Calculated properties

* RbLiNiF6 [F-43m], temperature: 300: PET-OMAD, anharmonic (SCPH), at 300 K (on a structure that the potential relaxed and DFT didn't) volume at 300 K from SCPH with a machine-learned potential 14.42 Å³ per atom
* Na4Ag2Se3 [Immm], temperature: 300: PET-MAD, anharmonic (SCPH), at 300 K, on a structure that the potential relaxed and DFT didn't volume at 300 K from SCPH with a machine-learned potential 27.01 Å³ per atom
* CaNiF6 [R-3m], temperature: 300: PET-OMat, anharmonic (SCPH), at 300 K (on a structure that the potential relaxed and DFT didn't) volume at 300 K from SCPH with a machine-learned potential 12.32 Å³ per atom